Computed values

compound	functional	minimum interfacial distance [Å]	interfacial dipole energy [eV]
LaYO₃(100) (Pnma) with an Y₃Ge₅(001) (Fdd2) overlayer	r²SCAN+rVV10	1.89	1.53